Calculated properties

At the AMSET (on r2SCAN's bands) level, cubic K2Sn2O3 (wavelength: 580, thickness: 600, diameter: 10, bias: 0.5, gap: HSE06, bands: semilocal) shows a photodiode electron mobility μ_n of 34.8 cm²/(V s) and a hole mobility in the photodiode of 208.4 cm²/(V s). At the HISS level, V4ZnAlC2 (space group No. 187) (+3% uniaxial strain along [1-100]) shows a cell volume per atom of 11.6 A^3/atom. At the HSE06@PBE level, Sr2PdO3 (space group No. 71) shows a calculated smallest direct gap of 2.299 eV. At the DD-RSH-CAM level, a Zr(i) center in Sr6ZrO8 (space group No. 225) shows an E(-/0) - E_VBM of 6.58 eV, an E_CBM - E(-/0) of 0.34 eV, an E(2-/-) - E_VBM of 6.58 eV and an E_CBM - E(2-/-) of 0.34 eV. According to r2SCAN with HSE06 band edges, an In(Sn) center in Ba3Sn2 (space group No. 96) (in the growth that favours it most) has a defect formation enthalpy with the Fermi energy at midgap of 0.52 eV. At the PET-OMat-S (machine-learned potential) level, VRuPt2 (space group P4/mmm) (on the lattice of VFePt2) shows a frequency of the lowest Γ-point optical mode (negative values denote imaginary frequencies) of 107.0 cm⁻¹. According to HSE06, CoIr2In3 (space group No. 164) (on the lattice of CoNi2In3) has a calculated VBM–CBM gap of 0.00 eV. At the r²SCAN level, PbCd3Se2Te2 (space group No. 38) shows a frequency of the lowest Γ-point optical mode (negative values denote imaginary frequencies) of 20.48 cm⁻¹, a ⟨ε_∞⟩ of 8.351 and a direction-averaged n(0) of 2.890. At the r2SCAN+rVV10 level, C6H4Cl2 (space group No. 14) shows a nearest-neighbour bond length d(C–H) of 1.08 Å, a shortest C–C bond length of 1.39 Å and a nearest-neighbour bond length d(C–Cl) of 1.74 Å. According to r²SCAN, Nb2Cr3Si (space group P63/mmc) has a calculated VBM–CBM gap of 0.00 eV. At the r2SCAN+SOC level, hole transport in niobium phosphide (NbP) (space group No. 109) (remark: The undoped crystal's own electrons and holes change the coefficient by 10 μV/K or more up to 10²⁰ per cm³ at 300 K, up to 10²⁰ at 600 K and up to 10²¹ at 900 K, and the second set's often at heavier doping and lower temperature too. Those values, of which some even have their sign reversed, hang on the overlap, and on giving electrons and holes the same relaxation time. r2SCAN can close a real gap. HSE06 gives these bands no gap) shows a max. power factor/τ (T = 300 K) of 16 ×10¹⁰ W/(m K² s), a max. power factor/τ (T = 600 K) of 35 ×10¹⁰ W/(m K² s) and a max. power factor/τ (T = 900 K) of 39 ×10¹⁰ W/(m K² s). At the r²SCAN level, VRhAs (space group No. 62) shows a mean-field transition temperature T_MF of 892 K, a Θ_CW of -888 K, a magnon bandwidth of 234 meV and a spin-wave velocity v_sw (maximum) of 77 km/s. According to r²SCAN, Na2BiIO6 (space group No. 14) has an average QTAIM charge of Na of 0.89 e, an average QTAIM charge of Bi of 2.08 e, an average QTAIM charge of I of 3.62 e and an average QTAIM charge of O of -1.25 e. According to r²SCAN, SrMg2 (space group No. 74) has a magnitude of the Mg quadrupole coupling constant of 2.17 MHz and a highest Mg NQR frequency of 0.591 MHz. At the r2SCAN+rVV10 with HSE06 band edges level, Ia-3 Sc2O3(100) on P2/c ScNbO4(010) shows a valence-band edge of Sc2O3 above that of ScNbO4 of 0.28 eV and a conduction-band edge of Sc2O3 above that of ScNbO4 of 0.83 eV. According to r2SCAN+rVV10, HgZn2Te2S (space group No. 36) has a cell volume per atom of 26.9 A^3/atom.